First-principles data

HSE06 with independent particles, at long wavelengths run on pyrite-type zinc disulfide, wavelength: 193 finished: static refractive index (HSE06, independent-particle approximation) = 2.57, zero-frequency IPA birefringence from the HSE06 band structure = 0.000